{"formula": "rhombohedral Mg₂Mn₃O₈", "sg": "R3̄m", "xc": "r²SCAN+U and HSE06", "ε_inf": 5.10, "ionic contribution to the dielectric constant": 7.93, "refractive index": 2.26, "birefringence": 0.496, "reflectance in the transparent region below the gap": 0.149, "electronic polarizability volume [Å³ per formula unit]": 18.2}
{"formula": "hexagonal barium oxide (BaO)", "sg": "P6₃/mmc", "xc": "hybrid DFT (HSE06)", "ε_inf": 3.76, "refractive index": 1.94, "birefringence": 0.017, "reflectance in the transparent region below the gap": 0.102, "electronic polarizability volume [Å³ per formula unit]": 4.81, "measured": "BaO (Fm-3m): electronic permittivity = 3.9 (square of refractive index), refractive index = 1.98 (at 589 nm, made by fusion)"}
{"formula": "alpha-RuP4", "sg": "P21/c", "xc": "DFT (r2SCAN)", "ε_inf": 15.9, "ionic contribution to the dielectric constant": 3.88, "refractive index": 3.98, "birefringence": 0.144, "reflectance in the transparent region below the gap": 0.358, "electronic polarizability volume [Å³ per formula unit]": 15.4}
{"formula": "tetragonal TmBi₂O₄I", "sg": "P4/mmm", "xc": "hybrid DFT (HSE06)", "ε_inf": 5.66, "refractive index": 2.38, "birefringence": 0.166, "reflectance in the transparent region below the gap": 0.167, "electronic polarizability volume [Å³ per formula unit]": 21.1}
{"formula": "rhombohedral Sr₂BiScO₆", "sg": "R3̄", "xc": "DFT (r2SCAN)", "remark": "has imaginary modes", "ε_inf": 4.39, "refractive index": 2.09, "birefringence": 0.023, "reflectance in the transparent region below the gap": 0.125, "electronic polarizability volume [Å³ per formula unit]": 17.5, "highest longitudinal-optic (LO) polar mode frequency [cm-1]": 695}
{"formula": "triclinic CuC₆H₈O₄·2H₂O", "sg": "P1̄", "xc": "hybrid DFT (HSE06)", "ε_inf": 2.61, "refractive index": 1.61, "birefringence": 0.168, "reflectance in the transparent region below the gap": 0.055, "electronic polarizability volume [Å³ per formula unit]": 16.4}
{"formula": "monoclinic ZnVMoO₄", "sg": "C2/c", "xc": "hybrid DFT (HSE06)", "ε_inf": 5.24, "refractive index": 2.29, "birefringence": 0.261, "reflectance in the transparent region below the gap": 0.154, "electronic polarizability volume [Å³ per formula unit]": 11.1}
{"formula": "tetragonal MgHgZn₂Se₄", "sg": "I4̄2m", "xc": "hybrid DFT (HSE06)", "ε_inf": 6.12, "refractive index": 2.47, "birefringence": 0.015, "reflectance in the transparent region below the gap": 0.180, "electronic polarizability volume [Å³ per formula unit]": 29.9}
{"formula": "monoclinic Pb₂TiO(SeO₃)₂ClF", "sg": "P2₁", "xc": "DFT (r2SCAN)", "ε_inf": 4.26, "ionic contribution to the dielectric constant": 25.1, "refractive index": 2.06, "birefringence": 0.208, "reflectance in the transparent region below the gap": 0.120, "electronic polarizability volume [Å³ per formula unit]": 28.0}
{"formula": "NaGdCl4", "sg": "P-1", "xc": "r²SCAN+rVV10 and HSE06", "ε_inf": 2.97, "ionic contribution to the dielectric constant": 4.39, "refractive index": 1.72, "birefringence": 0.058, "reflectance in the transparent region below the gap": 0.070, "electronic polarizability volume [Å³ per formula unit]": 14.1}
{"formula": "Gd2ZrO5", "sg": "Cmcm", "xc": "hybrid DFT (HSE06)", "ε_inf": 3.54, "refractive index": 1.88, "birefringence": 0.046, "reflectance in the transparent region below the gap": 0.094, "electronic polarizability volume [Å³ per formula unit]": 14.2}
{"formula": "monoclinic Cu₂B₂TeSe₃", "sg": "P2₁", "xc": "hybrid DFT (HSE06)", "ε_inf": 8.02, "lowest optical phonon frequency at Γ [cm-1]": 66, "highest Γ-point phonon frequency including LO–TO splitting [cm-1]": 644}